Ge2As2Te5 in P-3m1, -1.6% biaxial strain in the (10-10) plane by rVV10 (remark: without LO-TO splitting) → highest phonon wavenumber at q = 0 (without LO–TO splitting) 178 cm⁻¹
LaLuS3 in Pnma by GGA-PBEsol (remark: without LO-TO splitting) → highest phonon wavenumber at q = 0 (without LO–TO splitting) 347 cm⁻¹
tetragonal Mg$_{4}$Cl$_{3}$FAt$_{4}$ in I-42m by r2SCAN+D3(BJ) (remark: without LO-TO splitting) → highest phonon wavenumber at q = 0 (without LO–TO splitting) 329 cm⁻¹
hexagonal NiPdAs in P-62m by MACE-MPA-0 (machine-learned potential) (remark: without LO-TO splitting) → highest phonon wavenumber at q = 0 (without LO–TO splitting) 221 cm⁻¹
Cu3ScS4 in Cmmm by HSE06 hybrid DFT (remark: without LO-TO splitting) → highest phonon wavenumber at q = 0 (without LO–TO splitting) 331 cm⁻¹
L10 CuAu in P4/mmm by N12 (remark: without LO-TO splitting) → highest phonon wavenumber at q = 0 (without LO–TO splitting) 199 cm⁻¹
rhombohedral SnPbO$_{3}$ in R-3, under an applied pressure of 6 GPa by GGA-PBEsol (remark: without LO-TO splitting) → highest phonon wavenumber at q = 0 (without LO–TO splitting) 620 cm⁻¹
rhombohedral IrCaBa$_{3}$O$_{6}$ in R-3c by r2SCAN meta-GGA (remark: without LO-TO splitting) → highest phonon wavenumber at q = 0 (without LO–TO splitting) 584 cm⁻¹
tetragonal In$_{5}$AlNi$_{2}$Rh$_{4}$ in I4/mmm by MACE-MPA-0 (machine-learned potential) (remark: without LO-TO splitting) → highest phonon wavenumber at q = 0 (without LO–TO splitting) 230 cm⁻¹
cubic Co$_{4}$V$_{4}$SiGe$_{3}$ in P-43m, under an applied pressure of 8 GPa by HSE06 hybrid DFT (remark: without LO-TO splitting) → highest phonon wavenumber at q = 0 (without LO–TO splitting) 419 cm⁻¹
monoclinic VAlY$_{2}$O$_{6}$ in P2$_{1}$/c by r2SCAN+U (remark: without LO-TO splitting) → highest phonon wavenumber at q = 0 (without LO–TO splitting) 717 cm⁻¹
tetragonal CuNi$_{2}$Ta in I4/mmm by HSE06 hybrid DFT (remark: without LO-TO splitting) → highest phonon wavenumber at q = 0 (without LO–TO splitting) 234 cm⁻¹
cubic Ag$_{4}$PtNb in F-43m, using the NbPtCu$_{4}$ cell parameters by r2SCAN meta-GGA (remark: without LO-TO splitting) → highest phonon wavenumber at q = 0 (without LO–TO splitting) 548 cm⁻¹
tetragonal CuTi$_{2}$Ge in P4/mmm, +1% biaxial strain parallel to (001), zero out-of-plane strain by r2SCAN meta-GGA (remark: doubtful: differences from other cells or methods may come from unequal k-meshes, smearings or other settings; without LO-TO splitting) → highest phonon wavenumber at q = 0 (without LO–TO splitting) 319 cm⁻¹
AlMn$_{2}$B$_{2}$ MAB phase by MACE-MPA-0 (machine-learned potential) (remark: without LO-TO splitting) → highest phonon wavenumber at q = 0 (without LO–TO splitting) 796 cm⁻¹
mullite-type Mn$_{2}$BiO$_{5}$ by r2SCAN+U (remark: without LO-TO splitting) → highest phonon wavenumber at q = 0 (without LO–TO splitting) 665 cm⁻¹